Calculated properties

PET-MAD-S 1.6 (machine-learned potential) gives rhombohedral Hf2ZnAl3 (#166) a conventional cell volume (hexagonal axes) of 299.4 Å³ and a number of atoms in the cell of 18.

r2SCAN gives rhombohedral Ag15Hg2Al15O32 (#166) a volume of the conventional unit cell (hexagonal axes) of 2170 Å³ and a number of atoms in the cell of 192.

r2SCAN predicts that monoclinic NpAsS (#11) has a unit cell volume (6 atoms) of 131.5 Å³.

r²SCAN+rVV10 gives hexagonal Zr3Pb (#194) a unit cell volume of 180.9 Å³ and a number of atoms in the cell of 8.

r²SCAN+SOC predicts that orthorhombic AgPS3 (#71) has a cell volume (Z = 4) of 492.9 Å³ and a volume per atom of 24.64 Å³.

r2SCAN predicts that Sc2HfAlC (P4/mmm) has a volume of the conventional unit cell (5 atoms) of 89.40 Å³.

r2SCAN gives Mo7Si3 (I4/mmm) a cell volume (20 atoms) of 299.2 Å³.

r²SCAN+rVV10 predicts that monoclinic Li2CeI2Cl4 (#12) has a volume of the conventional unit cell (Z = 2) of 525.8 Å³.

r2SCAN predicts that orthorhombic Hf7Ge3O20 (#50) has a unit-cell volume of 643.2 Å³ and a number of atoms in the cell of 60.

PBEsol gives tetragonal CsCo2Se2 (#139) a unit cell volume of 208.9 Å³ and a number of formula units Z of 2.

HSE06+D3 gives monoclinic C4H8N2O4 (#12) a unit-cell volume (Z = 2) of 332.4 Å³.

r²SCAN+rVV10 gives Ce2ZrO6 (P-3m1) a conventional cell volume of 112.4 Å³ and a number of formula units Z of 1.

r²SCAN+U gives monoclinic Na5Ni2F12 (#5) a volume of the conventional unit cell of 481.5 Å³ and a number of formula units Z of 2.

r2SCAN predicts that tetragonal ScAg2Ga2 (#139) has a conventional cell volume of 184.5 Å³ and a number of formula units Z of 2.

PBEsol predicts that tetragonal Fr2SnCl4 (#139) has a unit-cell volume of 528.6 Å³ and a number of formula units Z of 2.

r2SCAN predicts that cubic Ti6PtIn (#200) has a unit cell volume (Z = 1) of 134.9 Å³ and a volume per atom of 16.86 Å³.

PBE gives tetragonal Na3BeICl4 (#129) a volume of the unit cell of 484.0 Å³ and a number of atoms in the cell of 18.

r2SCAN gives tetragonal LuAsO4 (lutetium arsenate) (#125) a cell volume (Z = 2) of 134.4 Å³.

r²SCAN+U predicts that monoclinic BiCuO2 (#15) has a unit cell volume (16 atoms) of 288.5 Å³.

r²SCAN+rVV10 gives orthorhombic Na2PtAs (#63) a unit cell volume of 330.9 Å³, a number of atoms in the cell of 16 and a volume per atom of 20.68 Å³.

PBEsol predicts that orthorhombic ScTaSnAs (#59) has a unit cell volume (Z = 2) of 163.2 Å³.

r2SCAN predicts that hexagonal SrAuSn (#187) has a unit cell volume of 81.85 Å³, a number of formula units Z of 1 and a volume per atom of 27.28 Å³.

PBEsol predicts that ZrTa2W8 (C2/m) has a unit cell volume (22 atoms) of 359.8 Å³.

MACE-MPA-0 (machine-learned potential) predicts that monoclinic InAlO3 (#8) has a conventional cell volume (Z = 4) of 235.9 Å³.